First-principles data

We ran WC on chalcopyrite lithium gallium selenide and found that its mean electron effective mass is 0.23 m_e.

We ran r2SCAN+rVV10 on tetragonal AcPb$_{2}$NaS$_{4}$ in I4/mmm and found that its mean electron effective mass is 0.20 m_e.

We ran r2SCAN on MgSiO3 in R3c and found that its mean electron effective mass is 0.44 m_e.

When tetragonal TlSb$_{4}$F$_{13}$ in I$\bar{4}$ is calculated with r2SCAN, the mean electron effective mass is 1.40 m_e.